Simulation summary

With HSE, we obtain for Te on As's site next to a vacancy of As in zinc-blende GaAs (F-43m) (remark: Te_As–v_As can rearrange into a lower defect) a metastable E(2+/+) - E<sub>VBM</sub> of 0.67 eV and a metastable E<sub>CBM</sub> - E(2+/+) of 0.68 eV.

With r²SCAN and r²SCAN+rVV10, we obtain for BaAu<sub>2</sub>GeSeS<sub>3</sub> (P1) a refractive index for light polarized at θ = 55° from z and φ = −90° from x of 2.425, a refractive index for light polarized at θ = 35° from z and φ = 98° from x of 2.518 and a refractive index for light polarized at θ = 86° from z and φ = 3° from x of 2.706.

With r²SCAN with HSE06 band edges, we obtain for C<sub>N</sub> in Sr<sub>2</sub>GaGeN (P2<sub>1</sub>/m) (growth conditions most conducive to defect formation) a defect formation energy at mid-gap of 2.35 eV.

With r²SCAN+rVV10, we obtain for C<sub>5</sub>H<sub>8</sub>N<sub>4</sub>O<sub>6</sub> (P-1) a C<sub>44</sub> of 19.5 GPa, a C<sub>55</sub> of 14.2 GPa, a C<sub>66</sub> of 8.3 GPa, a C<sub>14</sub> of 3.4 GPa, a C<sub>15</sub> of 8.7 GPa and a C<sub>16</sub> of -4.0 GPa.

Calculations on In2LuAlSe5S (P1) with GGA-PBEsol (remark: doubtful) yield an average high-frequency dielectric constant of 10.42 and a mean long-wavelength refractive index of 3.228.

Calculations on ZnIn<sub>2</sub>TeS<sub>3</sub> (P1) with r²SCAN+rVV10 yield a number of 3d electrons per zinc atom in filled states of 10, an occupied Zn 3d band centre relative to the VBM of -6.53 eV, a number of 5s electrons per indium atom in filled states of 1.0, an occupied In 5s band centre relative to the VBM of -6.32 eV, a number of 5p electrons per indium atom in filled states of 1.6 and a number of 5s electrons per tellurium atom in filled states of 1.8.

With r²SCAN, we obtain for YCu<sub>4</sub>Al<sub>8</sub>Si (I4/mmm) a ⟨ε<sub>2</sub>^inter⟩ (800–2500 nm) of 33.

With r²SCAN+rVV10, we obtain for Ni<sub>2</sub>InSb<sub>3</sub> (Imm2) a mean atomic volume of 22.6 Å3/atom.

With HSE, we obtain for Fr<sub>2</sub>CrF<sub>5</sub> (P4/mmm) a calculated direct band gap of 4.96 eV and a bandgap calculated with spin–orbit coupling (SOC) of 4.87 eV.

With r²SCAN, we obtain for Y<sub>3</sub>Mg<sub>3</sub>PdPt<sub>2</sub> (P-62m) an imaginary dielectric function ε<sub>2</sub> (interband only) at 3 eV of 7.5 and an imaginary dielectric function ε<sub>2</sub> (interband only) at 5 eV of 5.2.

Calculations on Sr<sub>2</sub>Ir<sub>3</sub>Ge (R-3m) with r²SCAN yield a mean Sr Bader volume of 15.9 Å^3, a mean Ir Bader volume of 22.0 Å^3 and a mean Ge Bader volume of 16.3 Å^3.

With r²SCAN, we obtain for YAl3 (P63/mmc) a (ρλ)_max (worst transport axis) of 21.9 ×10⁻¹⁶ Ω m².